Calculated properties

According to r²SCAN, Ag2CuSbS4 [I-42m] has a mean linear thermal expansion (100 K) of 2.9 ppm/K, a mean linear thermal expansion (200 K) of 6.9 ppm/K, a mean linear thermal expansion (300 K) of 8.1 ppm/K, a mean linear thermal expansion (400 K) of 8.6 ppm/K, a mean linear thermal expansion (500 K) of 8.8 ppm/K and a mean linear thermal expansion (700 K) of 9.1 ppm/K.